Compound & Symmetry & Method & Result \\
\hline
cubic Li$_{2}$BiIO$_{6}$ & Fm$\bar{3}$m & TASK & hole eff. mass (directional harmonic avg.) 0.537 m_0 \\
orthorhombic MgNiAl$_{2}$ & Pnma & DFT-r2SCAN & Ni 3d electron count per atom (filled states) 9.0; E$_{F}$-referenced center of mass of the occupied Ni 3d partial DOS -2.36 eV; Al 3p electron count per atom (filled states) 2.6; E$_{F}$-referenced center of mass of the occupied Al 3p partial DOS -3.56 eV \\